Calculated properties

r²SCAN+rVV10 run on CuC5N2H5I (110) (P-1, triclinic), terminated by I over H finished: outer atoms move out from slab middle (I) = 0.15 Å
r2SCAN run on barium tin oxide (Ba4Sn3O10) (I4/mmm, tetragonal), (105) face, terminated by half a plane of Ba2O over O finished: outer atoms move out from slab middle (O) = -0.24 Å, outer atoms move out from slab middle (Ba) = -0.29 Å
r2SCAN run on LaVOSe2 (001) (C2/m, monoclinic), terminated by half a plane of Se over half a plane of V, half a plane of Se and LaSe finished: outer atoms move out from slab middle (Se) = -0.15 Å
r2SCAN run on Ta-Zn compound Ta4Zn3 (P6/mmm, hexagonal), (10-11) face, terminated by half a plane of Zn over Ta finished: outer atoms move out from slab middle (Zn) = -0.14 Å
r2SCAN run on La-Mg-Co compound La2MgCo (C2/m, monoclinic), (100) face, terminated by Mg over La finished: outer atoms move out from slab middle (Mg) = -0.22 Å
r2SCAN run on GaP3O9 (010) (P2_1/c, monoclinic), terminated by O over PO finished: outer atoms move out from slab middle (O) = 0.15 Å
r2SCAN run on Ba-Ag compound BaAg5 (P6/mmm, hexagonal), (10-11) face, terminated by half a plane of Ag over Ag and BaAg2 finished: outer atoms move out from slab middle (Ag) = -0.20 Å
r²SCAN+rVV10 run on Sb2Se2S (0001) (R-3m, rhombohedral), terminated by Se over Sb finished: outer atoms move out from slab middle (Se) = 0.00 Å
r2SCAN run on V3AsTe3 (10-10) (P6_3/m, hexagonal), terminated by Te over V finished: outer atoms move out from slab middle (Te) = 0.11 Å
r2SCAN run on Nd2Ni2Al (Immm), (101) surface, ending in half a plane of Ni over Nd finished: outer atoms move out from slab middle (Ni) = -0.38 Å
r2SCAN run on Hf5CN4 (10-11) (R-3m, rhombohedral), terminated by half a plane of Hf over N, Hf, N, Hf and C finished: outer atoms move out from slab middle (Hf) = -0.23 Å
r²SCAN+U run on Co2V2O5(SeO3)2 (102) (P2_1/m, monoclinic), terminated by O over O, 3 O, O4Se, Co2V2O2 and Se finished: outer atoms move out from slab middle (O) = -0.57 Å
r²SCAN+rVV10 run on K2Te3 (Pnma), (100) surface, ending in Te over K2Te finished: outer atoms move out from slab middle (Te) = -0.19 Å
r2SCAN run on strontium tin oxide (Sr9Sn3O2) (P-3m1, trigonal), (0001) face, terminated by Sr3Sn over O, Sr3Sn and O finished: outer atoms move out from slab middle (Sr) = 0.03 Å, outer atoms move out from slab middle (Sn) = -0.18 Å
r2SCAN run on zirconium niobium oxide (ZrNbO4) (I4_1md, tetragonal), (100) face, terminated by O over ZrNbO2 finished: outer atoms move out from slab middle (O) = -0.08 Å
r²SCAN+rVV10 run on Ga2SiTe (001) (I-42d, tetragonal), terminated by half a plane of Ga over SiTe finished: outer atoms move out from slab middle (Ga) = -1.24 Å
r²SCAN+rVV10 run on barium aluminum sulfide (Ba2AlS4) (P-1, triclinic), (001) face, terminated by Ba over S finished: outer atoms move out from slab middle (Ba) = -0.26 Å
r²SCAN+U run on HfVO4 (I41md), (100) surface, ending in O over O and Hf2V2O4 finished: outer atoms move out from slab middle (O) = -0.22 Å
r2SCAN run on zirconium gallium carbide (Zr5Ga2C3) (R-3m, rhombohedral), (01-12) face, terminated by Ga over Zr, Zr, C and ZrC finished: outer atoms move out from slab middle (Ga) = -0.80 Å
r2SCAN run on Sr-Ag compound Sr3Ag2 (R-3, rhombohedral), (0001) face, terminated by half a plane of Sr over 3 Sr finished: outer atoms move out from slab middle (Sr) = 0.12 Å
r²SCAN+U run on strontium cobalt fluoride (SrCoF5) (C2/c, monoclinic), (100) face, terminated by F over F and SrCoF finished: outer atoms move out from slab middle (F) = -0.02 Å
r2SCAN run on Rb4Au7Sn2 (R-3m), (10-11) surface, ending in half a plane of Au over RbAu finished: outer atoms move out from slab middle (Au) = -0.57 Å
r2SCAN run on La-Rh compound LaRh (Cmcm, orthorhombic), (001) face, terminated by LaRh over LaRh finished: outer atoms move out from slab middle (La) = -0.02 Å, outer atoms move out from slab middle (Rh) = -0.14 Å
r2SCAN run on CuAuSeS3 (10-2) (P2_1/m, monoclinic), terminated by half a plane of Se2S4 over S finished: outer atoms move out from slab middle (S) = 0.16 Å, outer atoms move out from slab middle (Se) = 0.10 Å